Computed values

Task: estimate the r2SCAN result for DyAsSe (space group Pnma).
Answer: average phonon wavenumber 136 cm^-1, θ_D (from mean phonon frequency) 261 K, width of the largest phonon bandgap 0 cm^-1, vibrational energy at 0 K 25.3 meV/atom and specific heat capacity at constant volume c_V (T = 298 K) 0.227 kJ/(kg K)

Q: What does r²SCAN+U+rVV10 give for CoTeO4 (space group P2/m)?
A: The mean phonon frequency ⟨ω⟩ for Co atoms is 204 cm^-1, the mean phonon frequency ⟨ω⟩ for Te atoms is 237 cm^-1 and the mean phonon frequency ⟨ω⟩ for O atoms is 467 cm^-1.

Q: What does r2SCAN give for La3AgGeS7 (space group P63)?
A: The mean phonon frequency ⟨ω⟩ for Ag atoms is 106 cm^-1, the mean phonon frequency ⟨ω⟩ for La atoms is 105 cm^-1, the mean phonon frequency ⟨ω⟩ for Ge atoms is 212 cm^-1 and the mean phonon frequency ⟨ω⟩ for S atoms is 231 cm^-1.

Q: What does r2SCAN give for Li5TaO5 (space group C2/m)?
A: The mean phonon frequency ⟨ω⟩ for Li atoms is 399 cm^-1, the mean phonon frequency ⟨ω⟩ for Ta atoms is 176 cm^-1 and the mean phonon frequency ⟨ω⟩ for O atoms is 425 cm^-1.

Q: What does r2SCAN give for RhNbO4 (space group I41md)?
A: The mean phonon frequency ⟨ω⟩ for Rh atoms is 250 cm^-1, the mean phonon frequency ⟨ω⟩ for Nb atoms is 223 cm^-1 and the mean phonon frequency ⟨ω⟩ for O atoms is 470 cm^-1.

Q: What does r2SCAN give for LaPdSbO6 (space group P312)?
A: The mean phonon frequency ⟨ω⟩ for La atoms is 119 cm^-1, the mean phonon frequency ⟨ω⟩ for Pd atoms is 272 cm^-1, the mean phonon frequency ⟨ω⟩ for Sb atoms is 235 cm^-1 and the mean phonon frequency ⟨ω⟩ for O atoms is 448 cm^-1.

Task: estimate the r2SCAN result for Mg(HSeO3)2 (space group P21/c).
Answer: mean phonon frequency ⟨ω⟩ for Mg atoms 314 cm^-1, mean phonon frequency ⟨ω⟩ for H atoms 1596 cm^-1, mean phonon frequency ⟨ω⟩ for Se atoms 247 cm^-1 and mean phonon frequency ⟨ω⟩ for O atoms 439 cm^-1

Q: What does r2SCAN give for Mg2GaSbN4 (space group Pmn21)?
A: The mean phonon frequency ⟨ω⟩ for Mg atoms is 337 cm^-1, the mean phonon frequency ⟨ω⟩ for Ga atoms is 229 cm^-1, the mean phonon frequency ⟨ω⟩ for Sb atoms is 212 cm^-1 and the mean phonon frequency ⟨ω⟩ for N atoms is 544 cm^-1.

Q: What does r²SCAN+rVV10 give for ordered CdGeAs1.5P0.5 (space group C2)?
A: The mean phonon frequency ⟨ω⟩ for Cd atoms is 101 cm^-1, the mean phonon frequency ⟨ω⟩ for Ge atoms is 189 cm^-1, the mean phonon frequency ⟨ω⟩ for As atoms is 176 cm^-1 and the mean phonon frequency ⟨ω⟩ for P atoms is 292 cm^-1.

Q: What does r²SCAN+rVV10 give for 1T-TiTe2?
A: The mean phonon frequency ⟨ω⟩ for Ti atoms is 179 cm^-1 and the mean phonon frequency ⟨ω⟩ for Te atoms is 109 cm^-1.

Q: What does r2SCAN give for Fe5Al8 (space group I-43m)?
A: The mean phonon frequency ⟨ω⟩ for Fe atoms is 194 cm^-1 and the mean phonon frequency ⟨ω⟩ for Al atoms is 288 cm^-1.

Q: What does r2SCAN give for LiB(OH)4 (space group Pbca)?
A: The mean phonon frequency ⟨ω⟩ for Li atoms is 423 cm^-1, the mean phonon frequency ⟨ω⟩ for H atoms is 1738 cm^-1, the mean phonon frequency ⟨ω⟩ for B atoms is 854 cm^-1 and the mean phonon frequency ⟨ω⟩ for O atoms is 489 cm^-1.